First-principles data

Calculations on MgRhIr2B (P4/mmm) with r2SCAN yield a volume of the conventional unit cell (Z = 1) of 67.95 Å³ and a volume per atom of 13.59 Å³. Calculations on InSiS3 (R-3) with r2SCAN+rVV10 yield a volume of the conventional unit cell (hexagonal axes, Z = 6) of 651.9 Å³. Calculations on TaZrInAl (P4mm) with HSE06 yield a unit cell volume (4 atoms) of 76.10 Å³. Calculations on Na3LiS4 (Amm2) with PBEsol yield a unit cell volume of 394.3 Å³ and a number of atoms in the cell of 16. Calculations on rocksalt sodium hydride with r2SCAN+D3(BJ) yield a volume of the conventional unit cell (Z = 4) of 106.9 Å³. Calculations on SmCuGa3 (I4mm) with r2SCAN yield a cell volume V (10 atoms) of 180.1 Å³. Calculations on LiCrRu2 (Fm-3m) with r2SCAN yield a volume of the conventional unit cell of 195.2 Å³ and a number of atoms in the cell of 16. With PET-OMat-S (machine-learned potential), we obtain for Nb10Si7 (P-31m) a unit-cell volume of 276.2 Å³ and a number of formula units Z of 1. With PBEsol, we obtain for Ga5Sb3As2 (C2) a unit cell volume of 521.4 Å³ and a number of atoms in the cell of 20. With PBEsol, we obtain for LiGaSn (Fmmm) a volume of the unit cell of 507.4 Å³ and a number of formula units Z of 8. With r2SCAN+rVV10, we obtain for ThAgSn2 (I4/mmm) a unit cell volume of 401.1 Å³ and a number of atoms in the cell of 16. Calculations on BaSrBiF2 (I4mm) with PBEsol yield a cell volume of 251.9 Å³, a number of formula units Z of 2 and a volume per atom of 25.19 Å³. Calculations on Au2CuIn (Pmmm) with rev-vdW-DF2 yield a unit cell volume of 68.55 Å³ and a number of formula units Z of 1. Calculations on Y4PO4I (C2/m) with PBEsol yield a conventional cell volume (20 atoms) of 355.7 Å³ and a volume per atom of 17.79 Å³. With SevenNet-0 (machine-learned potential), we obtain for Sr3HfTi2O9 (Cmmm) a unit-cell volume of 387.9 Å³, a number of atoms in the cell of 30 and a volume per atom of 12.93 Å³. Calculations on Pt7Pd (Fm-3m) with HSE06 yield a volume of the unit cell of 482.0 Å³ and a number of atoms in the cell of 32.